DFT results

Calculations on the (110) surface plane of LaMg₄Ag₂ (P4₂/mnm, no. 136) with r2SCAN meta-GGA yield an E_surf of 0.9 J/m^2.
With r2SCAN+U, we obtain for the (100) surface of Ca2FeCrO5 (Pnma) an E_surf of 1.3 J/m^2.
With r2SCAN meta-GGA, we obtain for the (10-11) surface plane of ZrTi₂N (P6₃/mmc, no. 194) an E_surf of 2.0 J/m^2.
Calculations on the (011) surface plane of BaCu₂SnSe₄ (Ama2, no. 40) with r2SCAN+rVV10 (remark: may be polar) yield an E_surf of 0.5 J/m^2.
With r2SCAN meta-GGA, we obtain for the (100) surface plane of Sc₆Co₈Ir₈Si₇ (Fm-3m, no. 225) an E_surf of 2.2 J/m^2.
Calculations on the (10-10) surface of HfMo2 (P63/mmc) with r2SCAN meta-GGA yield an E_surf of 2.9 J/m^2.
Calculations on the (101) surface of alpha-CuAlBr4 (P-42c) (5.0 Å film) with r2SCAN meta-GGA yield an E_surf of 0.1 J/m^2.
Calculations on the (010) surface plane of Ta₂SbO₆F (Imma, no. 74) with r2SCAN meta-GGA (remark: perhaps lowered by a distortion) yield an E_surf of 0.4 J/m^2.
With DFT-LDA, we obtain for the (110) surface plane of MoNi₂Cu (P4/mmm, no. 123) (7.3 Å thin film) (remark: doubtful: it includes the strain energy of another functional's geometry) an E_surf of 2.8 J/m^2.
With r2SCAN meta-GGA, we obtain for the (010) surface plane of YWN₃ (C2/c, no. 15) an E_surf of 1.3 J/m^2.
With r2SCAN meta-GGA, we obtain for the (510) surface plane of Co₃Ni₇ (C2/m, no. 12) an E_surf of 2.2 J/m^2.
With r2SCAN meta-GGA, we obtain for the (11-22) surface plane of Ti₂MnFe₃ (P6₃/mmc, no. 194) an E_surf of 2.4 J/m^2.
With r2SCAN meta-GGA, we obtain for the (311) surface of SrLaNi2O6 (Fm-3m) an E_surf of 1.2 J/m^2.
With r2SCAN+rVV10, we obtain for the (401) surface of AgGe2Br5 (C2/m) an E_surf of 0.2 J/m^2.
With r2SCAN meta-GGA, we obtain for the (101) surface plane of Sr₇AuGa₁₆Te₁₆Se₁₆ (P2, no. 3) an E_surf of 0.2 J/m^2.
Calculations on the (102) surface plane of CaLaPd₄Si₄ (P4/mmm, no. 123) with r2SCAN meta-GGA yield an E_surf of 1.2 J/m^2.
Calculations on the (110) surface plane of rock-salt LaS (Fm-3m, no. 225) (top layer a half-occupied layer of LaS, then LaS) with r2SCAN+rVV10 yield an E_surf of 1.2 J/m^2.
With r2SCAN meta-GGA, we obtain for the (110) surface plane of lacunar spinel AlV₄S₈ (F-43m, no. 216) (top layer S, then S and V) an E_surf of 0.6 J/m^2.
With r2SCAN meta-GGA, we obtain for the (01-1) surface plane of Lu₇Y₈CuO₁₆(O₂)₈ (P1, no. 1) (remark: may be polar) an E_surf of 1.3 J/m^2.
Calculations on the (10-1) surface of Ba2ZnO3 (C2/c) (ending in BaZn over BaO2) with r2SCAN meta-GGA yield an E_surf of 0.6 J/m^2.
Calculations on the (11-20) surface plane of Mn₃Ni₂Zn (P-3m1, no. 164) with r2SCAN meta-GGA yield an E_surf of 1.8 J/m^2.
Calculations on the (100) surface of Sn3Sb2As (I4/mmm) (8.5 Å film) with PET-OMAD-S (machine-learned potential) yield an E_surf of 0.4 J/m^2.
With r2SCAN meta-GGA, we obtain for the (11-20) surface plane of wurtzite AlAs (P6₃mc, no. 186) an E_surf of 0.8 J/m^2.
Calculations on the (13-41) surface of V3Mn3Si2 (R32) with r2SCAN meta-GGA yield an E_surf of 2.3 J/m^2.
With DFT (PBEsol), we obtain for the (11-20) surface plane of InAl₃P₂As₂ (R3m, no. 160) (8.0 Å thin film) an E_surf of 0.8 J/m^2.
With r2SCAN meta-GGA, we obtain for the (310) surface plane of bcc Fe (Im-3m, no. 229) an E_surf of 2.5 J/m^2. In experiments on Fe (α (bcc), Im-3m), the mean surface energy is 2.2 J/m².
Calculations on the (001) surface plane of Pt₂AuAg₈ (C2/m, no. 12) (18.3 Å thin film) with rMS-RPBEl (remark: doubtful: it includes the strain energy of another functional's geometry) yield an E_surf of 1.3 J/m^2.
Calculations on the (100) surface plane of Co₂Pt₅Ni₃ (C2/m, no. 12) (4.1 Å thin film) with EAM (force field) yield an E_surf of 2.8 J/m^2.
With r2SCAN meta-GGA, we obtain for the (001) surface plane of Ba₂IrO₄ (I4/mmm, no. 139) an E_surf of 0.4 J/m^2.
With r2SCAN+rVV10, we obtain for the (110) surface of In3Al3SiS8 (P222) (remark: may be polar) an E_surf of 0.6 J/m^2.
Calculations on the (11-20) surface plane of In₃AlAs₄ (P3m1, no. 156) (10.5 Å thin film) with PET-OMAD-S (machine-learned potential) yield an E_surf of 0.5 J/m^2.
Calculations on the (21-31) surface plane of Ag₄GaTa₃O₁₂ (R-3, no. 148) with r2SCAN meta-GGA yield an E_surf of 1.0 J/m^2.